Calculated properties

Within r²SCAN+U, Sr₂MnFeO₆ in Fm3̄m is found to have a cell volume of 455.6 Å³ and a number of atoms in the cell of 40.
TaWGeSi₃ in P4mm was studied in PET-OMAD-S (machine-learned potential), where its unit cell volume equals 85.50 Å³ and its number of atoms in the cell equals 6.
SrCaZn₂Si₂ in P3̄m1 was studied in MACE-MPA-0 (machine-learned potential), where its volume of the conventional unit cell (6 atoms) equals 135.7 Å³ and its volume per atom equals 22.62 Å³.
Within MACE-MPA-0 (machine-learned potential), CoRu₃GeSi₃ in R3 is found to have a cell volume V (hexagonal axes, Z = 3) of 312.8 Å³.
Within PET-MAD-S 1.6 (machine-learned potential), Pd5AuP in P4/mmm is found to have a unit cell volume (7 atoms) of 107.5 Å³ and a volume per atom of 15.36 Å³.
Within PBEsol, MnFe₃ in R3̄m (remark: doubtful) is found to have a conventional cell volume (hexagonal axes) of 119.7 Å³ and a number of atoms in the cell of 12.
Ba₃Ga₄Si₂ in C2/m was studied in r²SCAN, where its volume of the conventional unit cell (Z = 2) equals 494.6 Å³ and its volume per atom equals 27.48 Å³.
chalcopyrite CuAlS2 in I-42d was studied in PET-OMat-S (machine-learned potential), where its conventional cell volume (Z = 4) equals 299.3 Å³ and its volume per atom equals 18.70 Å³.